First-principles data

Crystal & Symmetry & Theory & Result \\
\hline
Nb2PtNi & Cmmm & LDA & volume of the conventional unit cell 116.8 Å³; number of atoms in the cell 8 \\
GeSe & P63/mmc & r²SCAN & cell volume 90.44 Å³; number of atoms in the cell 4; volume per atom 22.61 Å³ \\
Cs$_6$CdZnCl$_{10}$ & I-42m & PET-OMat-S (machine-learned potential) & conventional cell volume 1355 Å³; number of formula units Z 2 \\
wurtzite GaP & - & GGA-PBEsol & cell volume V (Z = 2) 80.25 Å³ \\
V$_4$MoMn$_5$ & P4/mmm & SevenNet-l3i5 (machine-learned potential) & unit cell volume 120.7 Å³; number of atoms in the cell 10; volume per atom 12.07 Å³ \\
IrCo & C2/m & GGA-PBE & unit cell volume (Z = 4) 102.5 Å³ \\
TaNiAl & P-6m2 & GGA-PBEsol & unit cell volume 42.46 Å³; number of formula units Z 1; volume per atom 14.15 Å³ \\
SiP$_2$O$_7$ & P6$_3$/m & GGA-PBEsol & unit-cell volume (20 atoms) 234.4 Å³; volume per atom 11.72 Å³ \\
La2Y3PdPt & P-1 & r²SCAN & unit-cell volume (14 atoms) 399.5 Å³ \\
β-Si$_3$N$_4$ & - & non-SCC DFTB (tight binding) & conventional cell volume 146.5 Å³; number of atoms in the cell 14; volume per atom 10.46 Å³ \\
Ni$_4$CuAgAl$_6$ & C2/m & HSE & volume of the unit cell 305.1 Å³; number of formula units Z 2; volume per atom 12.71 Å³ \\
Mg$_2$PbSeS$_2$ & C2/m & MACE-MPA-0+D3(BJ) (machine-learned potential) & conventional cell volume 502.1 Å³; number of atoms in the cell 24; volume per atom 20.92 Å³ \\